Simulation summary

crystal, symmetry, functional, remark, absorption threshold for vertical transitions at α = 1 μm⁻¹ [eV], calculated energy difference ΔE (absorption onset minus band gap) [eV], absorption threshold for vertical transitions at α = 10 μm⁻¹ [eV], coefficient of direct absorption for 589 nm light [per μm], ideal PCE at 0.5 μm absorber thickness (direct transitions only) [%]
FrReF8, "P4/nmm, #129", r2SCAN shifted to the HSE06 gap with spin–orbit coupling, -, 4.07, 0.41, 4.80, 0.00, 0.1
CaZr(BO3)2, "R-3, #148", r2SCAN shifted to the HSE06 gap, -, 6.33, 0.04, 6.79, 0.00, 0.0
C6H14F4HfN2O2, "C2/c, #15", r2SCAN+rVV10 shifted to the HSE06 gap, -, 6.17, 0.00, 6.19, 0.00, 0.0
Pb4CmF11, "R3m, #160", r2SCAN shifted to the HSE06 gap, -, 6.03, 0.21, 6.22, 0.00, 0.0
Na2MnGeS4, "I-4, #82", r2SCAN shifted to the HSE06 gap, -, 3.35, 0.10, 3.92, 0.00, 2.0
KNa2FeO3, "Pnma, #62", r2SCAN+U shifted to the HSE06 gap, -, 4.24, 0.14, 4.45, 0.00, 0.0
Sr2InGaS5, "Cmc2_1, #36", r2SCAN shifted to the HSE06 gap, -, 3.12, 0.28, 3.77, 0.00, 3.5
SI2O6, "C2/c, #15", r2SCAN+rVV10 shifted to the HSE06 gap, -, 3.24, 0.16, 3.59, 0.00, 2.3
Na2Fe(SO4)2·2H2O, "P2_1/c, #14", r2SCAN+U shifted to the HSE06 gap, -, 5.82, 1.49, 6.35, 0.00, 0.0
Pb2(IO3)(PO4), "P2_1/c, #14", r2SCAN shifted to the HSE06 gap, -, 4.76, 0.19, 5.07, 0.00, 0.0
NaTl3Be2F8, "P-3m1, #164", r2SCAN shifted to the HSE06 gap, -, 5.38, 0.12, 5.54, 0.00, 0.0
Sm2TiO5, Pnma, r2SCAN shifted to the HSE06 gap, 4f levels left out, 5.31, 0.11, 5.53, 0.00, 0.0
K2ZrH6, Ama2, r2SCAN shifted to the HSE06 gap, -, 4.34, 0.07, 4.61, 0.00, 0.0
C24H24B2O6, "P-1, #2", r2SCAN+rVV10 shifted to the HSE06 gap, -, 3.92, 0.00, 3.92, 0.00, 0.1